Simulation summary

When ordered Ta₀.₂₅Nb₀.₇₅Co₂ in No. 115 is calculated with LDA, the unit cell volume is 142.9 Å³ and the number of atoms in the cell is 12.
We ran Stillinger-Weber (force field) on Cd₄Zn₃Se₇ in No. 160 and found that its unit cell volume (hexagonal axes, Z = 3) is 1068 Å³ and its volume per atom is 25.43 Å³.
We ran r2SCAN+rVV10 on PoTe in No. 225 and found that its unit cell volume (8 atoms) is 273.4 Å³.
We ran PET-OMAD-S (machine-learned potential) on ordered In₀.₂Al₀.₈P₀.₄As₀.₆ in No. 160 and found that its unit cell volume (hexagonal axes) is 685.1 Å³ and its number of atoms in the cell is 30.
When W₄Cr₅ in No. 139 is calculated with r2SCAN+rVV10, the unit cell volume (Z = 2) is 241.9 Å³.
When NiSi2 in Fm-3m is calculated with GFN1-xTB (tight binding), the unit cell volume is 179.6 Å³, the number of formula units Z is 4 and the volume per atom is 14.97 Å³.
We ran PET-OMat-S (machine-learned potential) on Cu2CrGaO4 in C2/m and found that its unit cell volume is 182.9 Å³ and its number of formula units Z is 2.
When Ti9Si12Se2S in Pmmn is calculated with r²SCAN, the unit cell volume is 718.6 Å³ and the number of atoms in the cell is 48.
When CuAlS₂ in No. 194 is calculated with PET-OMAD-S (machine-learned potential), the unit cell volume (Z = 2) is 145.7 Å³.
When Au₂Bi₃Sb in No. 148 is calculated with r2SCAN+rVV10, the unit cell volume (hexagonal axes, Z = 6) is 974.9 Å³.
When SrSe in P63/mmc is calculated with PET-OMAD-S (machine-learned potential), the unit cell volume is 120.5 Å³ and the number of atoms in the cell is 4.
We ran r²SCAN on NaGaPbO₄ in No. 82 and found that its unit cell volume is 231.3 Å³, its number of formula units Z is 2 and its volume per atom is 16.52 Å³.
When Cs2VMnF6 in Fm-3m is calculated with PBEsol+U, the unit cell volume is 632.8 Å³, the number of atoms in the cell is 40 and the volume per atom is 15.82 Å³.
We ran HSE on Y2Cu2GeSn in P3m1 and found that its unit cell volume (6 atoms) is 121.8 Å³.
We ran r²SCAN on AgAuZn2 in Fm-3m and found that its unit cell volume (Z = 4) is 248.5 Å³.
We ran r²SCAN on SrCo₂NbN₃ in No. 63 and found that its unit cell volume (140 atoms) is 2164 Å³.
We ran GGA-PBEsol on Hf₂SSeTe₂ in No. 44 and found that its unit cell volume is 328.5 Å³, its number of formula units Z is 2 and its volume per atom is 27.37 Å³.
We ran rev-vdW-DF2 on W2V2S5Te3 in Pm and found that its unit cell volume is 249.2 Å³ and its number of formula units Z is 1.
When AgAu₅Sn₂ in No. 139 is calculated with r²SCAN, the unit cell volume is 304.1 Å³, the number of atoms in the cell is 16 and the volume per atom is 19.00 Å³.
We ran r²SCAN on RhNiAl₂ in No. 51 and found that its unit cell volume is 100.3 Å³ and its number of formula units Z is 2.
When Na₂Ni₂NpTe₄ in No. 12 is calculated with r2SCAN+rVV10, the unit cell volume is 475.4 Å³, the number of atoms in the cell is 18 and the volume per atom is 26.41 Å³.
When Na₂AlGaF₈ in No. 38 is calculated with GGA-PBEsol, the unit cell volume is 302.0 Å³ and the number of formula units Z is 2.
We ran r2SCAN+rVV10 on C₁₀H₁₆CaCuO₁₀ in No. 2 and found that its unit cell volume is 704.5 Å³, its number of atoms in the cell is 76 and its volume per atom is 9.270 Å³.
When Nb₄Mo₂SiGe₃ in No. 38 is calculated with vdW-DF2, the unit cell volume is 345.3 Å³ and the number of formula units Z is 2.